DFT results

compound	symmetry	case	functional	remark	result
orthorhombic SrMg2ZnF8	Cmmm	-	r²SCAN	-	hole mass (along c) 4.2 m_e; hole mass (along a) 4.3 m_e; hole mass (along b) 36 m_e
monoclinic RbK3Ag2Sb2	Pm	-	r²SCAN+rVV10	-	mean Bader basin volume (Rb) 30.4 Å³; mean Bader basin volume (K) 24.4 Å³; mean Bader basin volume (Ag) 34.0 Å³; mean Bader basin volume (Sb) 51.1 Å³
cubic Ta3MoC4	Pm-3m	-	GGA-PBEsol	-	volume 11 Å³ per atom
rhombohedral Sr3RuO6	R-3	(21-34) face, top layer Sr, then SrO6, Sr and 2 Ru	r²SCAN	-	surface energy 0.7 J/m²
monoclinic SrCa5O6	C2/m	-	r²SCAN	-	elastic constant (C44) 78.2 GPa; elastic constant (C55) 79.0 GPa; elastic constant (C66) 75.4 GPa; elastic constant (C15) -3.8 GPa; elastic constant (C25) 3.2 GPa; elastic constant (C35) -0.4 GPa
orthorhombic Cu5Au6Si	Immm	-	r²SCAN	-	interband ε2 (0.5 eV) 113; interband ε2 (0.75 eV) 53; interband ε2 (1 eV) 26; interband ε2 (1.25 eV) 16; interband ε2 (1.5 eV) 9.7; interband ε2 (2 eV) 7.0
tetragonal Mg2ZnIn	P4/mmm	-	r²SCAN	-	field gradient Vzz (Mg) 0.13 ×10²¹ V/m²; field gradient's asymmetry (Mg) 0.54; quadrupole coupling size (Mg) 0.617 MHz; highest NQR line (Mg) 0.176 MHz; field gradient Vzz (Zn) -0.66 ×10²¹ V/m²; field gradient's asymmetry (Zn) 0.00
rhombohedral ZnAl10O16	R3m	Li atom occupying a Zn lattice site (LiZn)	DD-RSH-CAM	further charges may be stable	transition level above valence band (+1/0) 1.75 eV; transition level below conduction band (+1/0) 6.75 eV; transition level above valence band (0/-1) 2.21 eV; transition level below conduction band (0/-1) 6.29 eV
MgPd3Ga2	P4/mmm	-	r²SCAN	-	interband ε2 (3 eV) 7.7; interband ε2 (5 eV) 6.5
CsCeTiS4	P21/m	-	r²SCAN+rVV10	-	computed least direct gap 0.89 eV
Pd3Te2	-	(010) slab, ~11 Å thick	GAM	-	density of states within about 0.2 eV of the Fermi level 0.615 states/eV per atom
monoclinic Sr2Ti3O8	C2/m	Al atom occupying a Ti lattice site (AlTi), site 2a: 0 0 0	r²SCAN with HSE06 band edges	-	zero phonon line (electron capture at charge 0) 3.39 eV; relaxation energy (electron capture at charge 0) 1.55 eV; mean phonon energy (electron capture at charge 0) 63 meV; lower bound on the Huang Rhys factor (electron capture at charge 0) 24.5; classical barrier to nonradiative capture (electron capture at charge 0) 0.54 eV; emission peak if radiative (electron capture at charge 0) 1.83 eV